LaCa3Ge2 in Pmc2_1; DFT-PBEsol; magnetization M: 0.00 μ_B/atom
CoFeZrSc in F-43m; DFT-r2SCAN; magnetization M: 0.00 μ_B/atom
CoYb3 in Pnma; DFT-r2SCAN; magnetization M: 0.00 μ_B/atom
Al2InY8 in Immm; DFT-r2SCAN; magnetization M: 0.00 μ_B/atom
RuVTa in I4mm; DFT-r2SCAN; magnetization M: 0.00 μ_B/atom
Ni3Fe4Pt in C2, uniaxially strained by +4.5% along [100], zero transverse strain; DFT-r2SCAN; magnetization M: 1.78 μ_B/atom
Ga2Y4O in P2_1/m; DFT-r2SCAN; magnetization M: 0.05 μ_B/atom
PuCuKBr5 in C2/c; r²SCAN+U; magnetization M: 0.62 μ_B/atom
BaMg2Si2O7 in C2/c; DFT-r2SCAN; magnetization M: 0.00 μ_B/atom
Cu2Ir3CoBa2 in Pm; DFT-PBEsol; magnetization M: 0.26 μ_B/atom
dhcp Co in P63/mmc; DFT-r2SCAN; magnetization M: 1.78 μ_B/atom; vs experiment: Co (phase not stated): saturation moment per atom 1.72 μB (saturation, low temperature)
Cu4Sr3 in Cmcm; DFT-r2SCAN; magnetization M: 0.00 μ_B/atom
AlInSi2S6 in R3; DFT-r2SCAN; magnetization M: 0.00 μ_B/atom
TlCd3La4 in R-3m; DFT-r2SCAN; magnetization M: 0.24 μ_B/atom
FeYBaO4 in Pnma; r²SCAN+U; magnetization M: 0.00 μ_B/atom
Hf2CrK2Se6 in C2/m; r²SCAN+rVV10; magnetization M: 0.00 μ_B/atom
AgNiCo4 in Amm2; DFT-PBEsol; magnetization M: 1.21 μ_B/atom
Ni2Co7Y3 in R-3m; rev-vdW-DF2; magnetization M: 0.59 μ_B/atom
W7HfCa23PoO48 in P-1; r²SCANh; magnetization M: 0.00 μ_B/atom
Ga4Mo in Im-3m; DFT-r2SCAN; magnetization M: 0.00 μ_B/atom
FeMn4O8 in C2/m; r²SCAN+U; magnetization M: 0.77 μ_B/atom
Hf6Co5Ni in Immm; DFT-r2SCAN; magnetization M: 0.33 μ_B/atom
NdIr2Ge2 in P4/nmm; DFT-r2SCAN (remark: doubtful: the cell isn't fully relaxed); magnetization M: 0.67 μ_B/atom
BaMg5Bi4 in P-3m1; DFT-r2SCAN; magnetization M: 0.00 μ_B/atom